When ErCd3 in Cmcm is calculated with DFT (r2SCAN), the incompressibility is 65 GPa. We ran r2SCAN with HSE06 band edges on O-site N in scheelite scandium orthovanadate (under the most favorable growth conditions for the defect) (remark: further charges may be stable) and found that its ΔEf(q = +3) with the Fermi energy at the VBM is -1.71 eV, its ΔEf(q = +1) with the Fermi energy at the VBM is 1.73 eV, its ΔEf(q = 0) with the Fermi energy at the VBM is 3.70 eV and its ΔEf(q = -1) with the Fermi energy at the VBM is 5.54 eV. We ran r2SCAN+rVV10 on SnWO4(010) [Pnna] grown on WSe2(0001) [P6_3/mmc] and found that its work of interfacial separation is 0.20 J/m2, its shortest interatomic distance across the interface is 3.54 angstrom and its interface dipole barrier is 0.08 eV. When Heusler ZrRh2Sn in Fm-3m is calculated with DFT (PBEsol), the volume is 17 Å³/atom.